With r2SCAN, we obtain for VCr3Ir4 (I4/mmm) a states at the Fermi level of 0.78 per eV per atom.